formula & symmetry & system & method & remark & result \\
\hline
Zr-Hg compound Zr3Hg & Pm-3n & - & SCAN & - & density of states within about 0.2 eV of the Fermi level 0.719 states/eV per atom \\
melt-quenched amorphous Al0.72Si0.18Ca0.1O1.54 & - & - & r2SCAN with HSE06's shift & a learned potential made the glass & calculated Tauc gap 5.98 eV; refractive index at 633 nm 1.637 \\
RbLiCl2 (rubidium lithium chloride) & P4/nmm & uniaxial strain ∥ [001]: +1.6% & HSE & - & calculated smallest direct gap 6.389 eV \\
PbSi2CGe2 & P3m1 & - & PET-OMat-S (machine-learned potential) & - & formation energy 0.39 eV per atom \\